Simulation summary

PET-MAD-S 1.6 (machine-learned potential) gives Pd<sub>3</sub>ZnIn<sub>2</sub> (P4/mmm) a unit cell volume (Z = 1) of 97.93 Å³.
revTPSS gives rock-salt NbC (Fm-3m) a unit cell volume (Z = 4) of 89.20 Å³ and a volume per atom of 11.15 Å³.
r2SCAN predicts that CoAl<sub>5</sub> (P4/mmm) has a unit cell volume of 86.61 Å³ and a number of atoms in the cell of 6.
r2SCAN predicts that Ce<sub>2</sub>Zn<sub>17</sub> (R-3m) has a unit cell volume (hexagonal axes) of 912.0 Å³ and a number of formula units Z of 3.
PBEsol predicts that GeSi<sub>3</sub>C<sub>4</sub> (Cm) has a unit cell volume of 171.6 Å³ and a number of formula units Z of 2.
rev-vdW-DF2 gives LaHf<sub>2</sub>Zn<sub>3</sub>In<sub>6</sub> (C2/m) a unit cell volume of 514.3 Å³ and a number of formula units Z of 2.
r2SCAN predicts that RbLiCdO<sub>2</sub> (C2/m) has a unit cell volume of 313.8 Å³ and a number of formula units Z of 4.
r2SCAN gives NbAu2 (Cmcm) a unit cell volume of 208.2 Å³, a number of formula units Z of 4 and a volume per atom of 17.35 Å³.
GFN1-xTB (tight binding) predicts that SnGe3Si6 (Imm2) has a unit cell volume (20 atoms) of 469.5 Å³.
r2SCAN gives ScRuP (Pnma) a unit cell volume of 180.5 Å³ and a number of formula units Z of 4.
r2SCAN gives V<sub>2</sub>Rh<sub>9</sub>Pt (P4/mmm) a unit cell volume (Z = 1) of 164.0 Å³.
r2SCAN predicts that MnZnSn2O6 (R3) has a unit cell volume (hexagonal axes) of 351.4 Å³ and a number of formula units Z of 3.
r2SCAN+rVV10 gives Ti<sub>2</sub>GeC MAX phase (P6<sub>3</sub>/mmc) a unit cell volume of 105.6 Å³ and a number of atoms in the cell of 8.
r2SCAN gives Hf2Be17 (R-3m) a unit cell volume (hexagonal axes) of 526.1 Å³ and a number of formula units Z of 3.
PBE+U gives TaVO<sub>5</sub> (Pnma) a unit cell volume of 477.7 Å³ and a number of formula units Z of 4.
MS1 gives RbAu (rubidium auride) (P-6m2) a unit cell volume of 89.43 Å³, a number of atoms in the cell of 2 and a volume per atom of 44.72 Å³.
PBEsol predicts that CdTe (cadmium telluride) has a unit cell volume (8 atoms) of 270.8 Å³ and a volume per atom of 33.85 Å³.
PBE predicts that delta-niobium nitride has a unit cell volume (8 atoms) of 88.28 Å³.
r2SCAN predicts that CaHgBi (P63mc) has a unit cell volume of 183.6 Å³, a number of formula units Z of 2 and a volume per atom of 30.60 Å³.
rev-vdW-DF2 gives Hf<sub>2</sub>PtSe<sub>6</sub> (R-3) a unit cell volume (hexagonal axes) of 647.4 Å³, a number of atoms in the cell of 27 and a volume per atom of 23.98 Å³.
LDA predicts that Ba<sub>2</sub>RuAlO<sub>6</sub> (Fm-3m) (remark: not the ground state; doubtful) has a unit cell volume (40 atoms) of 473.6 Å³.
r2SCAN predicts that NaGe<sub>2</sub>N<sub>3</sub> (Imm2) has a unit cell volume (12 atoms) of 146.5 Å³.
r2SCAN+D3(BJ) predicts that SbSBr (antimony sulfobromide) (C2/m) has a unit cell volume (12 atoms) of 326.1 Å³ and a volume per atom of 27.17 Å³.
vdW-DF2 predicts that YIrP (P-6m2) has a unit cell volume (3 atoms) of 61.14 Å³.